First-principles data

| Compound | Symmetry | Theory | Result | experiment |
|---|---|---|---|---|
| Fe-Al compound Fe$_{5}$Al$_{8}$ | I-43m, No. 217 | DFT (r2SCAN) | density 4.81 g/cm³; energy above competing phases 44 meV/atom; cohesive energy 4.21 eV/atom; states at Fermi level 0.39 per eV per atom | - |
| V-Cu compound VCu | P2$_{1}$/m, No. 11 | DFT (r2SCAN) | density 7.52 g/cm³ | - |
| magnesium vanadium oxide MgVO$_{2}$ | Pmmn, No. 59 | r2SCAN+U | density 4.59 g/cm³; energy above competing phases 5 meV/atom | - |
| Yb3Al5O12 | Ia-3d | DFT (r2SCAN) | density 6.64 g/cm³; energy above competing phases -37 meV/atom; cohesive energy 6.32 eV/atom | density = 6.62 g/cm³ (garnet) |